[r2SCAN] FeCu3 in P4/mmm: smallest copper–copper separation d_min = 2.52 Å, smallest iron–iron separation d_min = 2.52 Å
[r²SCAN+U+rVV10] rhombohedral Rb3Co2Cl8 in #166: partial DOS of Co 3d states at EF per eV and Co atom = 2.15, partial DOS of Cl 3p states at EF per eV and Cl atom = 0.37
[r2SCAN] tetragonal HfPt6Al in #123: minimum platinum–aluminum bond distance d_min = 2.76 Å, smallest platinum–platinum separation d_min = 2.76 Å, minimum hafnium–platinum bond distance d_min = 2.80 Å
[r2SCAN] hexagonal Hf3Nb2Ga3 in #193: absolute value of eQV_zz/h at the niobium nucleus = 26.5 MHz, highest NQR transition frequency for Nb = 4.42 MHz, principal EFG component Vzz at the Ga site = 5.27 ×10²¹ V/m², gallium electric field gradient (EFG) asymmetry parameter = 0.47, absolute value of eQV_zz/h at the gallium nucleus = 21.8 MHz, highest NQR transition frequency for Ga = 11.3 MHz